Crystal & Space group & Case & Method & Result \\
\hline
monoclinic Na3Np2PuSe6 & C2/m, No. 12 & - & r²SCAN+rVV10 & density of states effective mass for electrons 6.9 m_0; conduction band effective density of states Nc at 300 K 4.5e+20 cm⁻³; energy offset of the next same-spin conduction band 0.00 eV; energy offset to the CBM of the other spin channel 0.80 eV; mh* 1.7 m_0; density of states effective mass of holes 2.7 m_0 \\
trigonal BaSnP2Se8 & P-3, No. 147 & - & r²SCAN+rVV10 & band gap pressure coefficient -33.1 meV/GPa; calculated band gap volume deformation potential 1.12 eV; calculated aV (lowest direct gap) 0.92 eV; bulk modulus 33.7 GPa \\
triclinic C22H24Cd2N6O14 & P-1, No. 2 & - & r²SCAN+rVV10 & electric field gradient Vzz at Cd -6.23 ×10²¹ V/m²; asymmetry parameter η of the Cd EFG tensor 0.12 \\
trigonal Ta3Co8Al & P3m1, No. 156 & - & r2SCAN & NN Co–Co separation 2.31 Å; shortest Co–Al bond length 2.72 Å; shortest Ta–Co bond length 2.77 Å \\
Na3Ba2B6O12F & P63/m & - & r2SCAN & band gap pressure coefficient 70.8 meV/GPa; calculated band gap volume deformation potential -3.89 eV; calculated aV (lowest direct gap) -3.94 eV; bulk modulus 55.0 GPa \\
trigonal ScInSnF6 & P3m1, No. 156 & - & r²SCAN+rVV10 & V/N 16.6 Å^3/atom \\
orthorhombic Ca3MgTe4 & Cmmm, No. 65 & - & r²SCAN+rVV10 & splitting of the top two valence bands 0.00 eV \\
orthorhombic YZr2 & Cmcm, No. 63 & - & r2SCAN & DOS(EF) 1.09 per eV per atom \\
VO2F & Cc & - & r2SCAN & electric field gradient Vzz at V -3.77 ×10²¹ V/m²; asymmetry parameter η of the V EFG tensor 0.69; magnitude of the V quadrupole coupling constant 4.74 MHz; V NQR frequency ν_NQR (highest line) 0.963 MHz; electric field gradient Vzz at F 11.7 ×10²¹ V/m²; asymmetry parameter η of the F EFG tensor 0.15 \\
La4SiO8 & Pnma & As on Si's site & r²SCAN with HSE06 band edges & (-1/+1) thermodynamic transition level above the valence band edge 3.11 eV; (-1/+1) thermodynamic transition level below the conduction band edge 2.59 eV; (-3/-1) thermodynamic transition level above the valence band edge 4.28 eV; (-3/-1) thermodynamic transition level below the conduction band edge 1.42 eV \\
Ta2V3Ga & R-3m & - & r2SCAN & interband imaginary permittivity ε″ at 0.5 eV 132; interband imaginary permittivity ε″ at 0.75 eV 66; interband imaginary permittivity ε″ at 1 eV 40; interband imaginary permittivity ε″ at 1.25 eV 31; interband imaginary permittivity ε″ at 1.5 eV 29; interband imaginary permittivity ε″ at 2 eV 28 \\
tetragonal Na3PS4 & P-421c & (101) surface & r2SCAN & E_surf 0.29 J m⁻² \\
orthorhombic HfCrB4 & Pbam, No. 55 & - & r2SCAN & hafnium site moment -0.03 μB; chromium site moment 1.16 μB \\
tetragonal niobium(II) sulfide (NbS) & I41md, No. 109 & - & r2SCAN & worst-axis resistivity scaling figure of merit ρ0 × λ 16.8 ×10⁻¹⁶ Ω m² \\
monoclinic Na5UO5 & C2/m, No. 12 & - & r2SCAN & magnetic moment 0.00 μ_B/atom \\
monoclinic CuMnV4O12 & C2, No. 5 & - & r²SCAN+U & average spin moment per Cu atom including induced moments 1 μB; average spin moment per Mn atom including induced moments 5 μB \\